compound & space group & theory & result \\
\hline
CaLa$_3$Ru & P1 & r²SCAN & unit-cell volume 356.7 Å³; number of formula units Z 2 \\
CoNi$_{12}$Ga$_3$ & Im-3m & r²SCAN & unit-cell volume (Z = 2) 351.0 Å³; volume per atom 10.97 Å³ \\
TiSi & Cmcm & r²SCAN & unit-cell volume 118.0 Å³; number of formula units Z 4; volume per atom 14.75 Å³ \\
NbRu$_3$ & P6$_3$/mmc & HISS & unit-cell volume (8 atoms) 113.0 Å³ \\
C15 TaCo$_2$ & Fd-3m & r2SCAN+D3 & unit-cell volume (24 atoms) 304.1 Å³ \\
Hf4B2GeZn & P-6m2 & PET-MAD-S 1.6 (machine-learned potential) & unit-cell volume (Z = 1) 136.8 Å³ \\
Cu5O2(PO4)2 & P-1 & r2SCAN+U & unit-cell volume (Z = 1) 193.6 Å³ \\
ZnGe(PO$_4$)$_2$ & P3$_2$21 & r2SCAN+rVV10 & unit-cell volume (36 atoms) 447.5 Å³ \\
Ca$_7$MoO$_7$ & P4/nmm & r²SCAN & unit-cell volume 419.4 Å³; number of atoms in the cell 30 \\
Ca$_2$RhCuN & P4/mmm & r²SCAN & unit-cell volume (Z = 1) 92.59 Å³; volume per atom 18.52 Å³ \\
AuS & P6$_3$mc & PW91 & unit-cell volume (Z = 2) 91.38 Å³; volume per atom 22.85 Å³ \\
Al4SeS3 & P3m1 & revPBE+D3(BJ) & unit-cell volume (8 atoms) 172.3 Å³; volume per atom 21.54 Å³ \\
Na$_6$Nb$_5$SbF$_{36}$ & P1 & optB86b-vdW & unit-cell volume 696.0 Å³; number of formula units Z 1 \\
Li$_2$TaNbO$_6$ & R3 & PET-OMAD-S (machine-learned potential) & unit-cell volume (hexagonal axes) 315.1 Å³; number of formula units Z 3; volume per atom 10.50 Å³ \\
YScPdCu & Amm2 & PBEsol & unit-cell volume 155.7 Å³; number of atoms in the cell 8 \\
CdAuSb & P4/nmm & PBEsol & unit-cell volume 147.6 Å³; number of atoms in the cell 6 \\